First-principles data

## amorphous germanium-antimony-selenium (20 at.% Ge, 27 at.% Sb and 53 at.% Se)
r²SCAN+rVV10 results
remark: a learned potential made the glass
density: 4.982 g cm⁻³
Young's modulus: 20.626 GPa
mean coordination number ⟨r⟩: 2.743
mean bond length: 2.563 Å
formation energy per atom (E_form): -0.142 eV/atom

## Ga₂BeGeP₄ (space group I4̄2m)
r²SCAN+rVV10 results
density: 3.83 g cm⁻³
E_hull (compound itself excluded from the hull): 12 meV/atom
cohesive energy of the solid: 3.94 eV/atom

## In₂Ru₃Sb₅ (space group I4/mmm)
r²SCAN+rVV10 results
density: 9.18 g cm⁻³
cohesive energy of the solid: 4.14 eV/atom
Fermi-level density of states: 0.134 per eV per atom

## Ni5Ir (space group C2/m)
DFT-r2SCAN results
density: 11.90 g cm⁻³
E_hull (compound itself excluded from the hull): 15 meV/atom
cohesive energy of the solid: 5.06 eV/atom
Fermi-level density of states: 1.11 per eV per atom

## BaNa₂SiS₄ (space group I4̄2m)
DFT-r2SCAN results
density: 2.86 g cm⁻³
E_hull (compound itself excluded from the hull): 13 meV/atom
cohesive energy of the solid: 4.12 eV/atom

## cubic perovskite silver tantalate
DFT-r2SCAN results
density: 9.02 g cm⁻³
E_hull (compound itself excluded from the hull): 17 meV/atom
cohesive energy of the solid: 6.08 eV/atom
lab value: AgTaO3 (perovskite type): density 9.244 g/cm³ (X-ray cell volume)

## a-Si₂₄.₃Al₈.₂Ca₃.₂O₆₄.₂
r²SCAN+rVV10 results
remark: a learned potential made the glass
density: 2.515 g cm⁻³
Young's modulus: 76.904 GPa
average cation coordination number: 4.232
mean bond length: 1.764 Å
formation energy per atom (E_form): -3.048 eV/atom

## iron-cobalt-boron metallic glass (37 at.% Fe, 31 at.% Co and 32 at.% B)
DFT-r2SCAN results
remark: a learned potential made the glass
density: 7.50 g cm⁻³

## HfZn₃O₅ (space group Pc)
DFT-r2SCAN results
density: 7.25 g cm⁻³
E_hull (compound itself excluded from the hull): 33 meV/atom
cohesive energy of the solid: 5.10 eV/atom

## KGdH4 (space group Pnma)
DFT-r2SCAN results
density: 4.05 g cm⁻³
cohesive energy of the solid: 2.90 eV/atom

## ZrPb₆O₈ (space group P2₁/c)
DFT-r2SCAN results
density: 7.96 g cm⁻³
E_hull (compound itself excluded from the hull): 43 meV/atom
cohesive energy of the solid: 4.73 eV/atom

## NbCoBe (space group Imma)
DFT-PBEsol results
density: 7.66 g cm⁻³
E_hull (compound itself excluded from the hull): 40 meV/atom
Fermi-level density of states: 1.01 per eV per atom